Simulation summary

r²SCAN run on HfPdAl [P-62m] finished: average interband ε₂ between 800 and 2500 nm = 29
r2SCAN+rVV10 run on Sb2Y6Zn [No. 189] finished: electric field gradient Vzz at Zn = -2.40 ×10²¹ V/m², EFG asymmetry parameter η at the Zn site = 0.00, Zn quadrupolar coupling constant CQ (absolute value) = 7.07 MHz, highest Zn NQR frequency = 2.12 MHz, electric field gradient Vzz at Sb = -0.65 ×10²¹ V/m², EFG asymmetry parameter η at the Sb site = 0.00